DFT results

Crystal  Space group  Case  Theory  Remark  Result  experiment
Ti2Ta2Co  I4/mmm  -  r2SCAN meta-GGA  -  E_hull 82 meV per atom; crystal binding energy relative to isolated atoms 6.09 eV per atom; density of states at the Fermi level 1.04 per eV per atom; bare electronic specific heat coefficient γ 12.30 mJ/(mol K²); volumetric mass density 10.74 g/cm3; formation enthalpy with spin-orbit coupling -0.092 eV per atom  -
ScMgSi  Pnma  -  r2SCAN meta-GGA  -  E_hull 81 meV per atom; crystal binding energy relative to isolated atoms 3.98 eV per atom; density of states at the Fermi level 0.54 per eV per atom; bare electronic specific heat coefficient γ 3.78 mJ/(mol K²); volumetric mass density 2.83 g/cm3  -
α-trimagnesium dibismuthide (Mg3Bi2)  P-3m1  -  r2SCAN+rVV10  -  phonon entropy at 50 K 38.0 J/(mol K); phonon entropy at 100 K 87.0 J/(mol K); phonon entropy at 200 K 158.5 J/(mol K); phonon entropy at 298 K 205.0 J/(mol K); phonon entropy at 600 K 290.0 J/(mol K); phonon entropy at 1000 K 353.5 J/(mol K)  standard entropy = 191.9 J/(mol K) (298 K)
PtNi3Si2  P4mm  -  PBEsol+DMFT  -  electronic heat capacity coefficient 2.766 mJ/(mol K²)  -
K2Te5  C2/m  -  GGA-PBEsol  -  lowest zone-center optical phonon frequency (negative if imaginary) 41.90 cm⁻¹; directionally averaged linear coefficient of thermal expansion (CTE) at 300 K 25.71 ppm/°C; overall Grueneisen parameter (T = 300 K) 1.341; heat capacity at 300 K under constant pressure 177.31 J/(mol K); entropy at 298.15 K 354.13 J/(mol K)  -
Ta2CoSi2  Immm  -  PBEsol+DMFT  -  electronic heat capacity coefficient 7.740 mJ/(mol K²)  -
amorphous Al56Ti29Sc15 oxide  -  -  r2SCAN+rVV10  a learned potential made the glass  vibrational entropy (300 K) 1.78 k_B per atom; ZPE 83.2 meV per atom  -
UTcNi2  P4/mmm  -  r2SCAN meta-GGA  -  E_hull 0.0 meV per atom; crystal binding energy relative to isolated atoms 5.49 eV per atom; density of states at the Fermi level 0.89 per eV per atom; bare electronic specific heat coefficient γ 8.40 mJ/(mol K²); volumetric mass density 13.23 g/cm3; formation enthalpy with spin-orbit coupling -0.278 eV per atom  -
V2CO  P6_3/mmc  [0001], [1-100] shear strain component = +3.6%  PBEsol+DMFT  -  electronic heat capacity coefficient 6.104 mJ/(mol K²)  -
Ir5Ni3  I-4m2  -  PBEsol+DMFT  -  electronic heat capacity coefficient 34.040 mJ/(mol K²)  -
CoPt3Ti3Al  C222  -  PBEsol+DMFT  -  electronic heat capacity coefficient 14.288 mJ/(mol K²)  -
Mg4AuSn3  P4/mmm  -  r2SCAN meta-GGA  -  E_hull 116 meV per atom; crystal binding energy relative to isolated atoms 2.71 eV per atom; density of states at the Fermi level 0.35 per eV per atom; bare electronic specific heat coefficient γ 6.48 mJ/(mol K²); volumetric mass density 6.14 g/cm3; formation enthalpy with spin-orbit coupling -0.209 eV per atom  -